Q: What does r²SCAN+rVV10 give for Al3CO2 (space group No. 150)?
A: The volume of the unit cell (Z = 6) is 361.8 Å³.

Task: estimate the r²SCAN+rVV10 result for CdZnSe2 (space group No. 115).
Answer: volume of the unit cell 101.0 Å³ and number of atoms in the cell 4

Q: What does r2SCAN give for Fe2Mo3N6 (space group P63/mcm)?
A: The volume of the unit cell (Z = 2) is 224.6 Å³ and the volume per atom is 10.21 Å³.

Task: estimate the rMS-RPBEl result for In4Sn4BiSb3 (space group No. 215).
Answer: volume of the unit cell 387.9 Å³, number of atoms in the cell 12 and volume per atom 32.33 Å³

Q: What does MACE-MPA-0 (machine-learned potential) give for AgGaZn5 (space group P4/mmm)?
A: The volume of the unit cell (7 atoms) is 118.7 Å³.

Q: What does PBEsol give for HfTi7Si7Ge (space group No. 6)?
A: The volume of the unit cell is 238.9 Å³ and the number of atoms in the cell is 16.

Q: What does r2SCAN give for rock-salt CsBr (space group Fm-3m)?
A: The volume of the unit cell is 391.9 Å³ and the number of atoms in the cell is 8.

Q: What does optB88-vdW give for Ti2NbCu6 (space group P6/mmm)?
A: The volume of the unit cell (Z = 1) is 120.1 Å³ and the volume per atom is 13.34 Å³.

Q: What does r2SCAN give for AgNi8CuSn2 (space group No. 156)?
A: The volume of the unit cell (Z = 1) is 150.7 Å³.

Task: estimate the r2SCAN result for NaHoO2 (space group No. 166).
Answer: volume of the unit cell (hexagonal axes) 164.3 Å³ and number of atoms in the cell 12

Q: What does r2SCAN give for D019 TiAl3?
A: The volume of the unit cell is 124.5 Å³ and the number of formula units Z is 2.

Q: What does MS0 give for Ag2HgSnS3Se (space group No. 8)?
A: The volume of the unit cell (Z = 2) is 408.7 Å³.

Task: estimate the MACE-MPA-0 (machine-learned potential) result for Hf2CSi (space group Pmc21).
Answer: volume of the unit cell 113.6 Å³, number of formula units Z 2 and volume per atom 14.20 Å³

Q: What does HSE06 give for Ir3In2Al (space group No. 123)?
A: The volume of the unit cell is 93.24 Å³ and the number of atoms in the cell is 6.

Q: What does PBEsol give for InGaAsBi (space group R3m)?
A: The volume of the unit cell (hexagonal axes, Z = 3) is 358.1 Å³.

Q: What does r²SCAN+D3(BJ) give for TaNbS4 (space group No. 10)?
A: The volume of the unit cell (6 atoms) is 116.4 Å³.